Simulation summary

At the PBEsol level, TaRh3 in P6_3/mmc shows a unit cell volume (8 atoms) of 113.8 Å³.
At the MACE-MPA-0 (machine-learned potential) level, Ni3Cu3Sn2 in Pm shows a unit cell volume (8 atoms) of 108.6 Å³.
At the vdW-DF-C09 level, NaAuF6 in R-3 shows a unit cell volume (hexagonal axes) of 302.0 Å³ and a number of atoms in the cell of 24.
At the SCAN level, rhodochrosite (manganese(II) carbonate) (remark: not the ground state) shows a unit cell volume (hexagonal axes, Z = 6) of 304.1 Å³.